Calculated properties

## Sb2Sn4Zr3 [C2, no. 5]
r2SCAN meta-GGA results
lowest plasma frequency of any direction: 3.55 eV
highest plasma frequency of any direction: 3.76 eV
plasma frequency along a: 3.75 eV
plasma frequency along b: 3.55 eV
plasma frequency along c: 3.70 eV
root-mean-square Fermi velocity: 6.05 10⁵ m/s